[r²SCAN+rVV10] Rb4Sm3NpS8 (No. 166): Np site magnetic moment without 4f moments = 3.63 μB
[DFT (r2SCAN)] Dy4CrGa12 (No. 229): Dy site magnetic moment without 4f moments = -0.03 μB, Cr site magnetic moment without 4f moments = 3.12 μB